Calculated properties

[SOGGA] zinc blende NiN: DOS near E_F (about ±0.2 eV) = 0.875 states/eV per atom, average band velocity magnitude at E_F = 4.977 10⁵ m/s
[LDA] monoclinic PtI2Br2 [P2/m]: DOS near E_F (about ±0.2 eV) = 0.531 states/eV per atom, Voigt–Reuss–Hill shear modulus = 12.84 GPa, Young's modulus E in the Hill approximation = 34.30 GPa, ν (Hill average) = 0.336